DFT results

Formula  Space group  Functional  3d orbital population per Sc atom (occupied states)  Centroid of the occupied Sc 3d PDOS (E_VBM = 0) [eV]  5d orbital population per Au atom (occupied states)  Centroid of the occupied Au 5d PDOS (E_VBM = 0) [eV]  5s orbital population per Sn atom (occupied states)  Centroid of the occupied Sn 5s PDOS (E_VBM = 0) [eV]
Au2 Sc2 Si1 Sn1  Pm  r²SCAN  1.9  -2.52  9.5  -5.87  1.5  -7.88